Simulation summary

formula & space group & case & theory & remark & result \\
\hline
monoclinic ZrO2 & P21/c & interstitial Co & r2SCAN with HSE06 band edges & - & (+/0) charge transition level above the VBM 4.00 eV; (+/0) charge transition level below the CBM 1.21 eV; (0/−) charge transition level above the VBM 4.42 eV; (0/−) charge transition level below the CBM 0.79 eV \\
AgZnInSe3 & Cm & Sm-for-Ag substitution & r2SCAN+rVV10 with HSE06 band edges & further charges may be stable; 4f levels left out & (2+/+) charge transition level above the VBM 0.89 eV; (2+/+) charge transition level below the CBM 0.06 eV; (+/0) charge transition level above the VBM 0.94 eV; (+/0) charge transition level below the CBM 0.01 eV \\
orthorhombic SiSr$_{2}$ & - & strontium self-interstitial ($\mathrm{Sr_{i}}$) & HSE06 hybrid DFT & - & (2+/+) charge transition level above the VBM 0.79 eV; (2+/+) charge transition level below the CBM 0.03 eV; (+/0) charge transition level above the VBM 0.82 eV; (+/0) charge transition level below the CBM 0.00 eV \\
BaAl$_{4}$O$_{7}$ (barium aluminum oxide) & Pmn2$_{1}$ & chlorine substituting for oxygen (ClO), on the 4b lattice site at 0.13, 0.73, 0.83 & DD-RSH-CAM & - & (+/−) charge transition level above the VBM 7.21 eV; (+/−) charge transition level below the CBM 1.17 eV \\
amorphous indium-gallium-zinc-oxygen (14.3 at.% In, 14.3 at.% Ga, 14.3 at.% Zn and 57.1 at.% O) & - & cerium substituting for indium (CeIn), mean across sites & r2SCAN meta-GGA & the same calculation in HSE06 failed its lab check; a learned potential made the glass & (+/0) charge transition level above the VBM 1.78 eV \\
HgRh$_{2}$Se$_{4}$ (mercury rhodium selenide) & Fd$\bar{3}$m & selenium-on-mercury antisite defect (SeHg) & r2SCAN with HSE06 band edges & further charges may be stable & (2+/0) charge transition level above the VBM 0.11 eV; (2+/0) charge transition level below the CBM 0.84 eV \\
AsBaSe$_{3}$ & P2$_{1}$/c & antimony substituting for selenium (SbSe), Wyck. 4e, frac. coords [0.36, 0.5, 0.27] & HSE06 hybrid DFT & - & (3+/2+) charge transition level above the VBM 0.57 eV; (3+/2+) charge transition level below the CBM 1.85 eV; (0/−) charge transition level above the VBM 1.26 eV; (0/−) charge transition level below the CBM 1.16 eV \\
Mg$_{3}$V$_{2}$O$_{8}$ (magnesium vanadium oxide) & R$\bar{3}$m & interstitial hydrogen ($\mathrm{H_{i}}$) & DD-RSH-CAM & - & (+/0) charge transition level above the VBM 3.00 eV; (+/0) charge transition level below the CBM 3.92 eV \\
intermetallic Hf$_{3}$Ni$_{4}$Bi$_{4}$ & I$\bar{4}$2m & nitrogen substituting for bismuth (NBi), on the 4c site with fractional coordinates (0, 0.5, 0) & r2SCAN with HSE06 band edges & further charges may be stable & (−/2−) charge transition level above the VBM 0.17 eV; (−/2−) charge transition level below the CBM 0.39 eV \\
δ-GaSe & - & phosphorus substituting for selenium (PSe), 2b site (1/3, 2/3, 0.61) & r2SCAN+rVV10 with HSE06 band edges & - & (0/−) charge transition level above the VBM 0.09 eV; (0/−) charge transition level below the CBM 1.77 eV \\
O$_{4}$SiTi & F$\bar{4}$3m & nitrogen substituting for oxygen (NO) & r2SCAN with HSE06 band edges & - & (+/0) charge transition level above the VBM 1.27 eV; (+/0) charge transition level below the CBM 4.59 eV; (0/−) charge transition level above the VBM 3.04 eV; (0/−) charge transition level below the CBM 2.82 eV \\
Cd$_{4}$SeTe$_{3}$ & P$\bar{4}$3m & lithium substituting for cadmium (LiCd) & r2SCAN+rVV10 with HSE06 band edges & - & (0/−) charge transition level above the VBM 0.08 eV; (0/−) charge transition level below the CBM 1.36 eV \\